Simulation summary

- Mn$_{2}$Pr$_{3}$Sb$_{3}$O$_{14}$ [R$\bar{3}$m, No. 166]: r2SCAN+U shifted to the HSE06 gap n(E ⊥ c) at 589 nm 2.02, index of refraction along c at a wavelength of 589 nm 2.03
- MoFeCl$_{6}$ [P$\bar{3}$1c, No. 163]: r2SCAN+U+rVV10 shifted to the HSE06 gap n(E ⊥ c) at 589 nm 2.11, index of refraction along c at a wavelength of 589 nm 1.90
- ZnCuNa$_{2}$F$_{6}$ [P2$_{1}$/c, No. 14]: r2SCAN shifted to the HSE06 gap n$_{b}$(589 nm) 1.45, n (λ = 589 nm, E at 24° to a) 1.46, n(589 nm) at 10° from c 1.48
- C$_{4}$H$_{12}$O$_{3}$Si [P2$_{1}$/c, No. 14]: r2SCAN+rVV10 shifted to the HSE06 gap n$_{b}$(589 nm) 1.56, n (λ = 589 nm, E at 27° to a) 1.57, n(589 nm) at 18° from c 1.59
- CdBiCsTe$_{3}$ [Cmcm, No. 63]: r2SCAN+rVV10 shifted to the HSE06 gap refractive index along the a axis at 589 nm 4.15, n$_{b}$(589 nm) 3.42, index of refraction along c at a wavelength of 589 nm 5.36
- K3Ti8O17 [Cm]: r2SCAN+U shifted to the HSE06 gap refractive index at 589 nm normal to the bc plane 1.49, n$_{b}$(589 nm) 2.05, index of refraction along c at a wavelength of 589 nm 2.33
- MoWF$_{6}$ [R$\bar{3}$, No. 148]: r2SCAN+U shifted to the HSE06 gap n(E ⊥ c) at 589 nm 1.70, index of refraction along c at a wavelength of 589 nm 1.73
- C$_{12}$H$_{18}$ClNO$_{2}$ [P2$_{1}$, No. 4]: r2SCAN+rVV10 shifted to the HSE06 gap n (λ = 589 nm, E at 35° to a) 1.60, n$_{b}$(589 nm) 1.71, n(589 nm) at 20° from c 1.74
- C9H14F5PSe [P-1]: r2SCAN+rVV10 shifted to the HSE06 gap principal refractive index at 589 nm (42° from b) 1.63, n(589 nm) at 39° from c 1.71, n (λ = 589 nm, E at 15° to a) 1.76
- C7H4F2O2 [P21/c]: r2SCAN+rVV10 shifted to the HSE06 gap refractive index n for 589 nm light polarised nearly normal to the b–c plane 1.57, n$_{b}$(589 nm) 1.87, n(589 nm) at 4° from c 1.91
- Cr(BF4)2 [C2/m]: r2SCAN+U+rVV10 shifted to the HSE06 gap n$_{b}$(589 nm) 1.38, n (λ = 589 nm, E at 23° to a) 1.40, n(589 nm) at 39° from c 1.41
- Ni$_{4}$SrP$_{6}$ [C2/c, No. 15]: r2SCAN shifted to the HSE06 gap n(589 nm) at 40° from c 4.64, n (λ = 589 nm, E at 41° to a) 4.93, n$_{b}$(589 nm) 5.50
- RbCmO$_{2}$ [R$\bar{3}$m, No. 166]: r2SCAN shifted to the HSE06 gap n(E ⊥ c) at 589 nm 2.04, index of refraction along c at a wavelength of 589 nm 1.92
- Zr(SO$_{4}$)$_{2}$·4H$_{2}$O [Fddd, No. 70]: r2SCAN+rVV10 shifted to the HSE06 gap refractive index along the a axis at 589 nm 1.64, n$_{b}$(589 nm) 1.69, index of refraction along c at a wavelength of 589 nm 1.69; vs experiment: refractive index = 1.646 (zircosulfate, orthorhombic, at 589 nm)
- YPm$_{2}$Na$_{3}$Se$_{6}$ [C2/m, No. 12]: r2SCAN+rVV10 shifted to the HSE06 gap refractive index at 589 nm normal to the ab plane 2.42, refractive index along the a axis at 589 nm 2.60, n$_{b}$(589 nm) 2.60
- C11H11N3O7 [P-1]: r2SCAN+rVV10 shifted to the HSE06 gap n (λ = 589 nm, E at 49° to a) 1.49, n (λ = 589 nm, E at 43° to a) 1.80, principal refractive index at 589 nm (38° from b) 1.87
- C$_{21}$H$_{24}$O$_{8}$S$_{2}$ [P1, No. 1]: r2SCAN+rVV10 shifted to the HSE06 gap n(589 nm) at 14° from c 1.66, refractive index n for 589 nm light polarised nearly normal to the b–c plane 1.69, principal refractive index at 589 nm (15° from b) 1.80
- C$_{15}$H$_{15}$ClN$_{4}$O$_{4}$ [P$\bar{1}$, No. 2]: r2SCAN+rVV10 shifted to the HSE06 gap principal refractive index at 589 nm (52° from b) 1.57, n (λ = 589 nm, E at 31° to a) 1.97, n(589 nm) at 32° from c 4.02
- Sr5P4 [Cmce]: r2SCAN+rVV10 shifted to the HSE06 gap refractive index along the a axis at 589 nm 3.09, n$_{b}$(589 nm) 3.14, index of refraction along c at a wavelength of 589 nm 3.22
- TlK$_{2}$I$_{3}$ [Immm, No. 71]: r2SCAN+rVV10 shifted to the HSE06 gap refractive index along the a axis at 589 nm 2.00, n$_{b}$(589 nm) 2.06, index of refraction along c at a wavelength of 589 nm 2.00
- AgCa$_{5}$O$_{6}$ [C2/m, No. 12]: r2SCAN shifted to the HSE06 gap n(589 nm) at 26° from c 1.86, n (λ = 589 nm, E at 48° to a) 2.29, n$_{b}$(589 nm) 2.37
- Bi$_{2}$Ca$_{2}$Sr$_{2}$O [I4/mmm, No. 139]: r2SCAN shifted to the HSE06 gap+SOC n(E ⊥ c) at 589 nm 3.27, index of refraction along c at a wavelength of 589 nm 3.53
- UHg$_{2}$RbCl$_{6}$ [P$\bar{3}$m1, No. 164]: r2SCAN+rVV10 shifted to the HSE06 gap n(E ⊥ c) at 589 nm 1.99, index of refraction along c at a wavelength of 589 nm 2.01
- La2NiInO6 [P21/c]: r2SCAN+U shifted to the HSE06 gap n(589 nm) at 51° from c 2.38, n$_{b}$(589 nm) 2.69, n (λ = 589 nm, E at 19° to a) 2.84